Compound; Symmetry; Functional; Result
wurtzite ZnSe; P6_3mc, #186; PBEsol; unit cell volume (4 atoms) 89.69 Å³
BaCo4Pt2; P-3, #147; r2SCAN; "unit cell volume 997.9 Å³; number of formula units Z 8"
SrLa2Rh4As4; Pmmm, #47; r2SCAN; unit cell volume (Z = 1) 225.6 Å³
Au2ZrOSe4; P21/m; r2SCAN+rVV10; "unit cell volume 356.0 Å³; number of formula units Z 2"
ScRhGe; P4/nmm, #129; r2SCAN; "unit cell volume 104.2 Å³; number of formula units Z 2; volume per atom 17.36 Å³"
15R-ZnS; R3m, #160; PET-MAD-S 1.6 (machine-learned potential); unit cell volume (hexagonal axes, Z = 15) 588.4 Å³
LuMn2C2; Fddd, #70; HSE12s; "unit cell volume 434.7 Å³; number of atoms in the cell 40"
ZrPt2Se6; C2/m, #12; r2SCAN+rVV10; unit cell volume (Z = 2) 413.8 Å³
PrW2Si2C; P4/mmm, #123; r2SCAN; "unit cell volume 96.96 Å³; number of formula units Z 1"
La2CdAl7; P4mm, #99; PET-OMAD-S (machine-learned potential); "unit cell volume 210.1 Å³; number of atoms in the cell 10"
W5Mo2; Fmmm, #69; SevenNet-0 (machine-learned potential); unit cell volume (Z = 4) 453.2 Å³
Sc2ZrN3; C2/m, #12; r2SCAN; "unit cell volume 277.9 Å³; number of formula units Z 4"
Pd2Sb; Cmc2_1, #36; r2SCAN+SOC; "unit cell volume 422.1 Å³; number of atoms in the cell 24"
Zr10CrSb5; I422, #97; PET-OMAD-S (machine-learned potential); "unit cell volume 672.2 Å³; number of atoms in the cell 32"
VZn2; Cmcm, #63; r2SCAN; "unit cell volume (Z = 4) 167.0 Å³; volume per atom 13.92 Å³"
Ti2NbMo; Fm-3m, #225; r2SCAN; unit cell volume (16 atoms) 263.2 Å³
Ir5Rh4Co; P4/mmm; PET-OMat-S (machine-learned potential); "unit cell volume 139.4 Å³; number of atoms in the cell 10; volume per atom 13.94 Å³"
Pd2TlSb; P-6m2, #187; LDA; "unit cell volume 79.12 Å³; number of formula units Z 1"
InGaAl2O6; R3m; MACE-MPA-0 (machine-learned potential); "unit cell volume (hexagonal axes) 319.6 Å³; number of formula units Z 3"
WSSe; Pm, #6; r2SCAN+D3(BJ); "unit cell volume 231.3 Å³; number of formula units Z 4"
Ba15Sr4Ca; P4/mmm, #123; r2SCAN; "unit cell volume (20 atoms) 1235 Å³; volume per atom 61.76 Å³"
LaIr5; P6/mmm, #191; PBEsol; "unit cell volume 105.1 Å³; number of atoms in the cell 6; volume per atom 17.51 Å³"
IrSi; P2_13, #198; SevenNet-0 (machine-learned potential); "unit cell volume 109.6 Å³; number of atoms in the cell 8; volume per atom 13.69 Å³"
eta′-Cu6Sn5; -; rVV10; unit cell volume (Z = 4) 830.7 Å³